Simulation summary

compound & space group & system & theory & remark & result \\
\hline
IrRb$_{4}$S$_{4}$ & C2/m, No. 12 & - & HISS & not the ground state & total magnetic moment per atom 0.33 μB/atom \\
Li2MgCdCl6 & R3 & - & r²SCAN & - & cell volume per atom 20.8 Å³ per atom \\
fcc Al(100) grown on orthorhombic CaSc$_{2}$O$_{4}$(100) & - & - & r²SCAN+rVV10 & - & d$_{min}$ (film–substrate) 1.81 Å; interface dipole potential step ΔV 2.17 eV \\
VCsS$_{2}$ & C2/c, No. 15 & - & r²SCAN+rVV10 & - & electron effective mass m* 1.70 mₑ \\
parsonsite (Pb$_{2}$UO$_{10}$P$_{2}$) & - & - & r²SCAN & - & vibrational free energy at 50 K 76 meV atom⁻¹; vibrational free energy at 100 K 73 meV atom⁻¹; vibrational free energy at 200 K 60 meV atom⁻¹; vibrational free energy at 298 K 40 meV atom⁻¹; vibrational free energy at 600 K -56 meV atom⁻¹; vibrational free energy at 1000 K -236 meV atom⁻¹ \\
SrScIn2 & Pmma & - & r²SCAN & - & number of 3d electrons per scandium atom in filled states 1.8; E$_{F}$-referenced center of mass of the occupied Sc 3d partial DOS -1.58 eV; number of 5s electrons per indium atom in filled states 1.4; E$_{F}$-referenced center of mass of the occupied In 5s partial DOS -5.56 eV; number of 5p electrons per indium atom in filled states 2.6; E$_{F}$-referenced center of mass of the occupied In 5p partial DOS -2.06 eV \\
Dy$_2$NiSn$_6$ intermetallic & Cmmm & (001) face, outermost layer half a plane of Dy$_2$Sn$_2$, subsurface NiSn$_4$ & r²SCAN & - & Dy surface-atom displacement along the outward normal, referenced to the slab center -0.28 Å; Sn surface-atom displacement along the outward normal, referenced to the slab center -0.12 Å \\
Li2MgCrF6 & P1 & - & r²SCAN+U & - & closest Li–F contact distance 1.86 Å; closest Mg–F contact distance 1.96 Å; closest Cr–F contact distance 1.98 Å \\
Ni$_{2}$InBiO$_{6}$ & R3, No. 146 & neutral O monovacancy (V$_{O}$) (next to 2 Ni), 40-atom cell & GGA-PBEsol & doubtful: the cell isn't fully relaxed & electronic DOS in a window of about ±0.4 eV centered on the Fermi energy 0.403 states/eV per atom; spin polarization near the Fermi level -3.04 %; total spin magnetic moment of the cell 5.481 μ_B; maximum atom-resolved spin moment 0.967 μ_B \\
SnSi$_{7}$ & I-42m, No. 121 & on the lattice of GeSi7 & M11 & - & calculated direct band gap 5.005 eV \\
AlFe$_{2}$La$_{2}$ & P4/mbm, No. 127 & - & r²SCAN & - & EFG tensor eigenvalue V$_{zz}$ for La 10.7 ×10²¹ V/m²; asymmetry parameter of the electric field gradient at La 0.76; abs(C$_{Q}$) for La 53.1 MHz; highest NQR transition frequency for La 10.7 MHz; EFG tensor eigenvalue V$_{zz}$ for Fe 2.26 ×10²¹ V/m²; asymmetry parameter of the electric field gradient at Fe 0.69 \\
TlAgMoO4 & P21/m & - & r²SCAN + SOC & - & SOC-induced valence-band spin splitting 0.00 meV; α (VB spin splitting) 0.00 eV Å; conduction-band spin splitting 0.00 meV; linear spin-splitting coefficient of the conduction band 0.00 eV Å \\
Mn(SO4)F & C2/c & - & r²SCAN+U & - & mean atoms-in-molecules (AIM) basin volume for Mn 7.7 Å^3; mean atoms-in-molecules (AIM) basin volume for S 3.4 Å^3; mean atoms-in-molecules (AIM) basin volume for O 14.4 Å^3; mean atoms-in-molecules (AIM) basin volume for F 13.8 Å^3 \\
AlNiLa$_{3}$S$_{7}$ & P6$_{3}$, No. 173 & - & r²SCAN and HSE06 & signs depend on the cell's orientation & piezoelectric charge coefficient d14 -2.0 pC/N; piezoelectric charge coefficient d15 1.6 pC/N; piezoelectric charge coefficient d31 20.4 pC/N; piezoelectric charge coefficient d33 -57.3 pC/N \\
BeCN$_{2}$ & I-42d, No. 122 & Be interstitial (Be$_{i}$) & r²SCAN with HSE06 band edges & - & zero-phonon line (ZPL) for hole capture at q = +1 3.27 eV; relaxation energy for hole capture in charge state +1 2.09 eV; mean phonon energy E$_{ph}$ for capture of a hole by the +1 charge state 104 meV; lower bound on the electron–phonon coupling strength (Huang–Rhys S) for hole capture at defect charge +1 20.1; ΔE$_{b}$ (classical, nonradiative hole capture, q = +1) 0.17 eV; photoluminescence peak energy for radiative recombination of a valence-band hole with the defect in charge state +1 1.18 eV \\
Sr5Mn2N6 & C2/c & - & r²SCAN & - & electron effective mass m* 0.84 mₑ \\
Mn$_{2}$MgC & P6$_{3}$/mmc, No. 194 & - & r²SCAN & - & unscreened plasma energy of the conduction electrons 2.83 eV; lowest principal unscreened plasma frequency 1.44 eV; ħω of the lowest plasmon 12.06 eV; negative of the ratio of the real to the imaginary part of the permittivity at 633 nm 0.03; solar absorptance α$_{s}$ (opaque) 46 %; luminous transmittance of a 10 nm thick film 31 % \\
VOBr & Pmmn, No. 59 & - & r²SCAN+U+rVV10 & - & interlayer slip barrier per unit area 4.36 meV/Å²; sliding energy barrier (higher value if there are two interlayer gaps) 4.36 meV/Å² \\
Sc2ZrGa2 & P4/mbm & - & r²SCAN & - & total magnetic moment per atom 0.39 μB/atom \\
LaLuTa2O8 & C2 & - & PBE0-1/3 & - & calculated band gap E$_{g}$ 7.31 eV \\
Fr3V2Br9 & P63/mmc & - & r²SCAN+U+rVV10 & without LO-TO splitting & maximum zone-center phonon frequency (no LO-TO splitting) 277 cm⁻¹ \\
amorphous Ge$_{23}$Se$_{21.8}$Si$_{13}$Te$_{42.2}$ & - & - & a learned potential & - & ρ 4.520 g/cm3; number density 29.772 atoms/nm³; average coordination number 2.744 \\
Al$_{4}$GaNi & I4$_{1}$/amd, No. 141 & - & r²SCAN & - & perceptual lightness L* 77; a* coordinate in CIELAB color space -1; yellowness (b*) -12; C*$_{ab}$ 12 \\
WZn$_{3}$N$_{4}$ & Pmn2$_{1}$, No. 31 & electrons & HSE06 + SOC & - & peak thermoelectric power factor per relaxation time at room temperature 17 ×10¹⁰ W/(m K² s); peak thermoelectric power factor per relaxation time at 600 K 33 ×10¹⁰ W/(m K² s); peak thermoelectric power factor per relaxation time at 900 K 38 ×10¹⁰ W/(m K² s) \\